monoclinic Sr6PtN [No. 12] by r2SCAN+rVV10 -> spontaneous magnetization 0.020 T, Fermi-level spin polarization 22 %